compound; space group; case; theory; remark; result
LaZn₄In; Cmmm; -; r²SCAN+SOC; -; density of states within about 0.2 eV of the Fermi level 0.302 states/eV per atom
MoFe₄(101) slab; I4/mmm; thickness t = 8.4 Å; DFT (r2SCAN); doubtful; "density of states within about 0.2 eV of the Fermi level 0.745 states/eV per atom; spin polarisation near the Fermi level -18.12 %; largest spin moment on one atom 3.129 μB"
NbAuAl; P6̄m2; -; rev-vdW-DF2; -; "density of states within about 0.2 eV of the Fermi level 0.668 states/eV per atom; mean Fermi velocity 2.783 10⁵ m/s"
SrMgPdGe₂; I4̄m2; -; DFT-PBEsol; -; "density of states within about 0.2 eV of the Fermi level 0.336 states/eV per atom; shear modulus (Hill average) 43.02 GPa; Young's modulus (Hill average) 107.8 GPa; elastic constant C11 121.2 GPa; elastic constant C12 36.81 GPa; elastic constant C13 51.04 GPa"